formula, symmetry, case, functional, remark, result
Sr2Mg3, #64, -, r2SCAN, -, "plasma energy 3.51 eV; square root of the mean-square Fermi velocity 4.60 ×10⁵ m/s; electrical resistivity times electron MFP 20.3 ×10⁻¹⁶ Ω m²; minimum plasma frequency 2.79 eV; ω_p,max 3.88 eV; resistivity × MFP along the best axis 17.6 ×10⁻¹⁶ Ω m²"
Hf2Ni9Ge, #123, -, r2SCAN, -, theoretical band-gap energy (incl. SOC) 0.00 eV
CaAl2As2O7, #155, mobile holes (h⁺), r2SCAN with spin–orbit coupling, "The holes are so heavy that they may hop rather than move in bands, which the calculation assumes", maximum S²σ/τ at 300 K 15 ×10¹⁰ W/(m K² s); maximum S²σ/τ at 600 K 19 ×10¹⁰ W/(m K² s); maximum S²σ/τ at 900 K 21 ×10¹⁰ W/(m K² s)
ErAu2In, Fm-3m, -, PBEsol, -, modulus of rigidity (G) 26 GPa; Young's modulus 73 GPa
Pd9In2Sb, #123, -, r2SCAN, -, principal EFG component V_zz at the In site 0.51 ×10²¹ V/m²; EFG asymmetry (In) 0.00; In quadrupolar coupling constant C_Q (absolute value) 9.52 MHz; frequency of the uppermost In NQR line 1.59 MHz; principal EFG component V_zz at the Sb site 0.64 ×10²¹ V/m²; EFG asymmetry (Sb) 0.00
Zn3Se2Te, I-4m2, -, MACE-MPA-0 (machine-learned potential), -, ΔH_f -0.63 eV/atom
hexagonal Cr2AlC(0001)/skutterudite IrAs3(110) interface, -, -, r2SCAN+rVV10 with HSE06 band edges, this method failed a lab check: a barrier's change between two metals on one substrate, φ_Bn 1.04 eV; φ_Bp -0.32 eV
C6H5AgN2S, #19, -, r2SCAN+rVV10, -, electron effective mass 9.50 m₀
BaVTeO6, #163, at 600 kelvin, r2SCAN, -, third-order force as a percentage of the second-order force for classical thermal displacements 20; four-phonon share of heat-carrying phonon scattering in per cent 11; coherences' conductivity κ_C as a percentage of total lattice thermal conductivity 23
SrLa8Co4, #87, -, r2SCAN, -, volume-normalized absorption cross section of a small nanosphere in water (400–700 nm) 17 μm²/μm³; volume-normalized absorption cross section of a small nanosphere in water (700–1350 nm) 5.3 μm²/μm³
cubic YP(100) on top of orthorhombic OsAs2(101), -, -, r2SCAN+rVV10, this method failed a lab check: work of separation, work of separation 1.53 J m⁻²
La2CuO4, Cmce, -, MVS, -, DOS near E_F (about ±0.4 eV) 0.150 states/eV per atom
Ti4TaAl5, #123, -, AM05, -, theoretical band-gap energy 0.00 eV
Ce8CoS17, #12, -, r2SCAN, -, distance to the convex hull 45 meV/atom; atomisation energy per atom 5.25 eV/atom; crystallographic density D_x 4.93 g/cc
Ta2Se9, #15, -, r2SCAN+rVV10, -, distance to the convex hull 31 meV/atom; atomisation energy per atom 4.25 eV/atom; crystallographic density D_x 6.28 g/cc; E_form (SOC) -0.518 eV/atom
orthorhombic perovskite CsCaI3, -, -, r2SCAN+rVV10 and r2SCAN, -, Fröhlich polaron constant α of conduction electrons 4.14; e⁻ polaron binding energy 72 meV; mean LO phonon frequency ω_LO 16 meV